DFT results

## ZrMnIrSi (space group F-43m)
HSE06 results
cell volume (16 atoms): 228.1 Å³
volume per atom: 14.26 Å³

## MgYZn2Pb (space group I-4m2)
r2SCAN results
conventional cell volume: 215.5 Å³
number of formula units Z: 2
volume per atom: 21.55 Å³